Computed values

Compound & Space group & Case & Method & Onset of strong absorption (10 per μm) [eV] & Reflectance at 589 nm [%] & Refractive index at 589 nm & Extinction coefficient at 589 nm & Refractive index at 193 nm & Extinction coefficient at 193 nm \\
\hline
Rb2CdGeSe4 & I-4 & on the lattice of K2CdGeSe4 & evGW0@r2SCAN & 3.966 & 14.65 & 2.241 & 0.000 & 2.217 & 1.345 \\
In2CaF4 & I4/mmm & - & GW (G0W0 from PBEsol) & 3.311 & 17.47 & 2.437 & 0.000 & 0.957 & 0.773 \\
Na2ScBiSe2S2 & P2/m & +1.5% biaxial strain in the (001) plane, other dimensions held & r2SCAN & 2.635 & 27.67 & 3.220 & 0.001 & 0.808 & 1.448 \\
Mg2ZnS2Se & I4mm & - & HSE06 & 4.041 & 20.05 & 2.621 & 0.000 & 3.203 & 1.945 \\
Cs2AgRhF6 & Fm-3m & - & HSE06 & 4.932 & 5.814 & 1.635 & 0.000 & 1.529 & 0.048 \\
SrP2PtO6 & R-3m & - & r2SCAN & 4.241 & 14.75 & 2.195 & 0.301 & 1.873 & 0.947 \\
Ag4SiCSe6 & Pm & - & r2SCAN & 1.589 & 28.54 & 3.107 & 0.723 & 1.778 & 1.472 \\
BaPbAl4Se4Te4 & C222 & - & N12 & 2.489 & 30.86 & 3.499 & 0.028 & 1.587 & 2.123 \\